DFT results

WSi (P4/nmm); PBEsol + SOC; electron–phonon coupling constant λ 0.15; percentage of the electron-phonon coupling constant λ from the three lowest branches 33 %; superconducting critical temperature T_c 0.00 K; anisotropic T_c 0.00 K; phonon-enhanced Sommerfeld coefficient 0.95 mJ/(K² mol of formula units); D(E_F) including both spins 0.17 per eV per atom
TlVO2F2 (P2_1/m); DFT (r2SCAN); E_hull 19 meV per atom; crystal binding energy relative to isolated atoms 4.81 eV/atom; ρ_calc 5.61 g/cm³; ΔH_f (incl. SOC) -2.416 eV/atom
MgZn2N2 (P-3m1); hybrid DFT (HSE06); net spin moment 0.00 μB per atom
LiCu8 (P-1); r²SCAN+rVV10; ρ_calc 8.39 g/cm³; E_compound − E_competing phases 5 meV per atom; crystal binding energy relative to isolated atoms 3.84 eV/atom; DOS at E_F 0.28 per eV per atom
C20H10N2 (P-1), at 1.5 GPa; DFT (LDA); conduction-band effective mass 2.38 m_0
Li3Cd2IrO6 (C2/m); DFT (r2SCAN); average Bader charge of Li 0.91 e; average Bader charge of Cd 1.24 e; average Bader charge of Ir 1.97 e; average Bader charge of O -1.20 e
F-43m GaSb(110) on Fm-3m Li2Se(110), fit 2; r²SCAN+rVV10 with HSE06 band edges; band offset VBM(GaSb) − VBM(Li2Se) 2.46 eV; band offset CBM(GaSb) − CBM(Li2Se) -0.601 eV
FeP3O9 (P-1); r²SCAN+U; formation energy from the elements -2.24 eV/atom
SrBi2O4 (I41); DFT (r2SCAN); E_hull 113 meV per atom; crystal binding energy relative to isolated atoms 4.27 eV/atom; ρ_calc 7.21 g/cm³; ΔH_f (incl. SOC) -1.627 eV/atom; vs lab value: SrBi2O4 (C2/m): density = 7.392 g/cm³ (from XRD lattice parameters)
filled skutterudite PrFe4P12; rVV10; formation energy from the elements -0.53 eV/atom
Co3Ru (I4/mmm); DFT (r2SCAN); incompressibility 211 GPa
LaMgGa (P-62m); DFT (r2SCAN); elastic tensor component C11 90.2 GPa; elastic tensor component C12 27.4 GPa; elastic tensor component C13 36.5 GPa; elastic tensor component C33 96.9 GPa; elastic tensor component C44 51.0 GPa